Task: estimate the DFT (PBEsol) result for trigonal SrCeO3 (strontium cerate) (space group #156).
Answer: unit cell volume 75.19 Å³ and number of formula units Z 1

Q: What does EAM (force field) give for rhombohedral PtNi4 (space group #166)?
A: The unit cell volume (hexagonal axes, 15 atoms) is 174.4 Å³.